{"formula": "AgMg₃PdVO₁₂P₂", "sg": "C2/c", "case": "(110) surface plane", "xc": "r²SCAN+rVV10", "surface ionization energy [eV]": 5.36}